Calculated properties

Within r²SCAN+rVV10, calibrated, Gd2SnO2Cl4 [P4mm] is found to have a ¹¹⁹Sn Mössbauer isomer shift of 4.00 mm/s.